| crystal | space group | case | functional | remark | result |
|---|---|---|---|---|---|
| TlCu3O2 | P2 | - | r²SCANh | - | computed lowest direct band-gap energy E_dir 0.818 eV |
| Ni4TiZrHfAs4 | Pm, no. 6 | tantalum-for-titanium substitution, 1 out of 4 | AM05 | - | mean density of states in a window of roughly ±0.4 eV centred on EF 0.429 states/eV per atom |
| CaMgAl | Amm2 | - | DFT (r2SCAN) | metallic, and in good metals electrons carry most of the heat | B/G ratio 1.30; longitudinal elastic wave velocity (vl) 6.48 km s⁻¹; S-wave velocity VS 3.99 km s⁻¹; mean acoustic wave velocity 4.40 km s⁻¹; Debye temperature θD 453 K; κ_min 0.96 W/m-K |
| Y3Ge5 | Fdd2 | - | DFT (r2SCAN) | - | resistivity at room temperature with current parallel to a 160 μΩ·cm; b-axis resistivity at room temperature 68 μΩ·cm; resistivity parallel to c at room temperature 280 μΩ·cm |
| LiCoCO7P | P21, no. 4 | - | r²SCAN+U | - | mean atoms-in-molecules (AIM) basin volume for Li 3.3 Å³; mean atoms-in-molecules (AIM) basin volume for Co 6.9 Å³; mean atoms-in-molecules (AIM) basin volume for C 3.4 Å³; mean atoms-in-molecules (AIM) basin volume for P 2.8 Å³; mean atoms-in-molecules (AIM) basin volume for O 15.3 Å³ |
| ZnSnF6 (11-20) on top of LiTaO3 (11-20) | - | - | r²SCAN+rVV10 | - | work of separation (WoS) 1.84 J/m^2; shortest nearest-neighbor distance across the interface 1.83 Å; dipole potential step across the interface 1.16 eV |
| LiFeHf2O6 | R3 | - | r²SCAN+rVV10 | - | average volume per atom 11.2 Å3/atom |
| BaAuF6 | P-1 | - | DFT (r2SCAN) | - | computed energy gap 1.24 eV |
| Mg5Zr3 | Cmmm | - | DFT (r2SCAN) | - | nearest-neighbour spacing d(Zr–Zr) 3.05 Å; nearest-neighbour Mg–Zr distance 3.12 Å; nearest-neighbour spacing d(Mg–Mg) 3.14 Å |
| GaZr4S8 | R-3m | - | r²SCAN+rVV10 | - | C11 120 GPa; C12 16.6 GPa; C13 -2.0 GPa; C33 28.2 GPa; C44 19.0 GPa; C14 -4.9 GPa |
| Hf4AlN3 | P63/mmc, no. 194 | - | DFT (r2SCAN) | - | B0 205 GPa |
| RuCuSr2O6 | Cm, no. 8 | - | r²SCAN shifted to the HSE06 gap | - | nb(589 nm) 1.96; RI at 589 nm (6° from the c axis) 2.42; refractive index n for 589 nm light polarised nearly normal to the b–c plane 3.54 |